r2SCAN+rVV10 run on Eu2GeSe4 (P2_1, #4) finished: shear modulus = 20.8 GPa, Young's modulus = 52.5 GPa, Poisson ratio = 0.26, density = 6.03 g/cm³, hydrostatic bulk modulus = 36.1 GPa, universal anisotropy index = 0.31; vs observed: density 5.86 g/cm³ (α, monoclinic, powder, 296 K, calculated from X-ray cell)
DFT-r2SCAN run on FrClF3 (I4/mmm, #139) finished: field gradient Vzz (Fr) = 1.52 ×10²¹ V/m², field gradient's asymmetry (Fr) = 0.00
DFT-r2SCAN run on HfVGa (Imma, #74) finished: calculated band gap = 0.00 eV
DFT-r2SCAN run on Ca6Cu3Ge5 (Cm, #8) finished: volume = 22.0 Å³/atom
PET-OMat-S (machine-learned potential) run on Co2Pt2Ni3 (R-3m) (remark: without LO-TO splitting) finished: highest zone-center phonon frequency = 269 cm-1
DFT-r2SCAN run on CuScOS (P222_1, #17) finished: energy above hull = 123 meV/atom, cohesive energy = 5.48 eV/atom, density = 3.73 g/cm³
r2SCAN with HSE06 band edges run on CuInSeS (Cc, #9), Mg-for-Cu substitution finished: transition level above valence band (+1/0) = 0.99 eV, transition level below conduction band (+1/0) = 0.01 eV
DFT-r2SCAN run on stannite Ag2ZnSnS4 finished: density = 4.78 g/cm³, energy above competing phases = 20 meV/atom, cohesive energy = 3.27 eV/atom; vs observed: Ag2ZnSnS4 (pirquitasite, I-4): density 4.822 g/cm³ (calculated from X-ray cell, X-ray diffraction)